Computed values

At the PBEsol+DMFT level, Co$_{2}$Ni$_{3}$Ag (P4/mmm) ((001)-plane biaxial strain: +1.5%, cell clamped out of plane) shows a coefficient of the T-linear term in the electronic heat capacity of 191.58 mJ/(mol K²). At the PBEsol+DMFT level, a 2D form of V$_{2}$Se (P4/nmm) (1 layer thick) shows a coefficient of the T-linear term in the electronic heat capacity of 8.964 mJ/(mol K²). According to PBEsol+DMFT, WFeRu$_{6}$ (P4/mmm) (remark: not the ground state) has a coefficient of the T-linear term in the electronic heat capacity of 38.760 mJ/(mol K²). At the PBEsol+DMFT level, TaWV$_{2}$S$_{8}$ (Pmm2) (+0.8% (010) biaxial strain) shows a coefficient of the T-linear term in the electronic heat capacity of 31.39 mJ/(mol K²). At the PBEsol+DMFT level, Ru2CuAl3 (P4/mmm) shows a coefficient of the T-linear term in the electronic heat capacity of 4.284 mJ/(mol K²). According to PBEsol+DMFT, the (10-10) surface of ReB2-type RuB2 (P63/mmc) (7.5 Å film) has a coefficient of the T-linear term in the electronic heat capacity of 2.349 mJ/(mol K²). According to PBEsol+DMFT, Ti$_{4}$MoCu$_{3}$ (P4/mmm) has a coefficient of the T-linear term in the electronic heat capacity of 44.576 mJ/(mol K²). At the PBEsol+DMFT level, MoWCoNi (P4/mmm) (2 + 2 superlattice) shows a coefficient of the T-linear term in the electronic heat capacity of 11.404 mJ/(mol K²). According to PBEsol+DMFT, ordered TaW$_{0.5}$Mo$_{0.5}$ (P4mm) has a coefficient of the T-linear term in the electronic heat capacity of 2.772 mJ/(mol K²). At the PBEsol+DMFT level, Ir5Rh4 (I4/mmm) shows a coefficient of the T-linear term in the electronic heat capacity of 22.968 mJ/(mol K²). At the PBEsol+DMFT level, ordered Ta$_{0.8}$Nb$_{0.2}$ (P-1) shows a coefficient of the T-linear term in the electronic heat capacity of 3.541 mJ/(mol K²). According to PBEsol+DMFT, Ba2TaNbO6 (Fm-3m) has a coefficient of the T-linear term in the electronic heat capacity of 8.97 mJ/(mol K²).